Computed values

Formula; Symmetry; System; Theory; Result
trigonal Zn2AuMg6; P-3m1; -; DFT-r2SCAN; atomic volume 19 Å³ per atom
tetragonal InCuNi2; P4/mmm; -; DFT-r2SCAN; atomic volume 13 Å³ per atom
ScBr2Cl; C2/m; -; r²SCAN+rVV10 shifted to the HSE06 gap; "n (λ = 589 nm, E at 37° to c) 1.95; refractive index n along [010] at λ = 589 nm 1.99; principal refractive index at 589 nm (18° from a) 2.04"
monoclinic ZrHf2Se6; C2/m; electron transport; HSE06+SOC; "absolute Seebeck coefficient S(T = 600 K) at doping level N = 1e+18 cm⁻³ -620 μV K⁻¹; absolute Seebeck coefficient S(T = 600 K) at doping level N = 1e+19 cm⁻³ -424 μV K⁻¹; absolute Seebeck coefficient S(T = 600 K) at doping level N = 1e+20 cm⁻³ -232 μV K⁻¹; absolute Seebeck coefficient S(T = 600 K) at doping level N = 1e+21 cm⁻³ -74 μV K⁻¹"